Computed values

1. intermetallic CuAl7 in Pmmm: GGA-PBEsol unit-cell volume 123.8 Å³, number of atoms in the cell 8
2. SiC in R-3m: DFT-LDA volume of the unit cell (hexagonal axes) 128.4 Å³, number of formula units Z 6